{"compound": "AlB3As4", "space_group": "Imm2", "method": "PBE+D3(BJ)", "volume of the conventional unit cell [Å³]": 303.9, "number of atoms in the cell": 16, "volume per atom [Å³]": 18.99}
{"compound": "monoclinic Ba2PbWO6", "space_group": "C2/m", "method": "HSE06", "volume of the conventional unit cell [Å³]": 322.0, "number of formula units Z": 2}
{"compound": "hexagonal TiNi2Si", "space_group": "P6_3/mmc", "method": "AM05", "volume of the conventional unit cell [Å³]": 97.45, "number of atoms in the cell": 8}
{"compound": "monoclinic Ge2SSe3", "space_group": "C2", "method": "PBE", "volume of the conventional unit cell [Å³]": 342.9, "number of formula units Z": 2}
{"compound": "MgMnF3", "space_group": "Pm-3m", "method": "r2SCAN+U", "volume of the conventional unit cell (5 atoms) [Å³]": 64.00}
{"compound": "tetragonal MoRh", "space_group": "P4/mmm", "method": "PET-OMat-S (machine-learned potential)", "volume of the conventional unit cell (Z = 1) [Å³]": 29.47}
{"compound": "orthorhombic SrCaTiO4", "space_group": "Ama2", "method": "r2SCAN", "volume of the conventional unit cell [Å³]": 419.2, "number of atoms in the cell": 28}
{"compound": "rhombohedral Ba4Tc3O12", "space_group": "R-3m", "method": "r2SCAN", "volume of the conventional unit cell (hexagonal axes, Z = 3) [Å³]": 782.6}
{"compound": "PSeO", "space_group": "I4/mmm", "method": "r2SCAN", "volume of the conventional unit cell (Z = 4) [Å³]": 180.8}
{"compound": "tetragonal HfNbC2", "space_group": "P4/mmm", "method": "r2SCAN+rVV10", "volume of the conventional unit cell (4 atoms) [Å³]": 46.96}
{"compound": "trigonal V2AlAs3", "space_group": "P3", "method": "r2SCAN+rVV10", "volume of the conventional unit cell [Å³]": 1351, "number of atoms in the cell": 72, "volume per atom [Å³]": 18.76}
{"compound": "ilmenite-type MgMnO3", "method": "PBEsol", "volume of the conventional unit cell (hexagonal axes, 30 atoms) [Å³]": 287.5, "volume per atom [Å³]": 9.582}
{"compound": "hexagonal SrPd3Ga2", "space_group": "P6/mmm", "method": "PBEsol", "volume of the conventional unit cell (6 atoms) [Å³]": 108.3, "volume per atom [Å³]": 18.05}
{"compound": "hexagonal Mn3Sn", "space_group": "P6_3/mmc", "method": "PET-OMat-S (machine-learned potential)", "volume of the conventional unit cell [Å³]": 104.8, "number of formula units Z": 2}
{"compound": "trigonal NaTlAu2Te2", "space_group": "P-3m1", "method": "PBEsol", "volume of the conventional unit cell [Å³]": 163.6, "number of atoms in the cell": 6}
{"compound": "orthorhombic Hf5CrMn6", "space_group": "Immm", "method": "MACE-MPA-0 (machine-learned potential)", "volume of the conventional unit cell (Z = 2) [Å³]": 361.7}